DFT results

Zn<sub>4</sub>MgSe<sub>2</sub>Te<sub>3</sub> (R3m) by GGA-PBEsol -> conventional cell volume (hexagonal axes, 30 atoms) 798.7 Å³
Sc<sub>2</sub>MgB<sub>6</sub> (P6/mmm) by GGA-PBEsol -> conventional cell volume (9 atoms) 87.37 Å³